Crystal & Space group & System & Theory & Remark & Result \\
\hline
ordered In$_{0.75}$Al$_{0.25}$Sb & I-42m & V$_{\mathrm{Sb}}$, at the allowed chemical potentials that minimize its formation energy & r²SCAN+rVV10 with HSE06 band edges & further charges may be stable & defect formation energy at mid-gap 2.35 eV \\
ScNi2Ga & Cmcm & - & MACE-MPA-0 (machine-learned potential) & without LO-TO splitting & highest optical phonon frequency at Γ 256 1/cm \\
(PCl$_6$)(P$_5$N$_4$Cl$_{12}$) & P2$_1$/m & - & r²SCAN+rVV10 & - & atomic volume 24.1 Å³ per atom \\
Mg-Au-Sn compound Mg$_4$AuSn & I422 & - & PET-OMat-S (machine-learned potential) & - & lowest optical-branch frequency at the BZ center (negative for an imaginary mode) 66.00 1/cm \\
Ca3Ag4Si4 & Immm & - & r2SCAN & - & Ag 4d orbital occupancy per atom 9.8; DOS-weighted average of E − E$_F$ over occupied Ag 4d states -5.41 eV; Si 3p orbital occupancy per atom 3.6; DOS-weighted average of E − E$_F$ over occupied Si 3p states -2.51 eV \\
YSc$_2$PtGa$_3$Ge$_2$ & Amm2 & - & r2SCAN & - & real part of the dielectric constant at a wavelength of 633 nm 8.2; absorptive part ε$_2$ of the complex permittivity for 633 nm light 22 \\
lithium yttrium aluminum silicide LiY$_4$AlSi$_2$ & Pmm2 & - & r2SCAN & - & atomic volume 23.6 Å³ per atom \\
La-Al compound La$_3$Al$_2$ & Imm2 & - & r2SCAN & - & theoretical density 5.34 g/cm³; E$_{compound}$ − E$_{competing}$ phases 7 meV atom⁻¹; E$_{coh}$ 4.17 eV per atom; DOS at E$_F$ 0.56 per eV per atom \\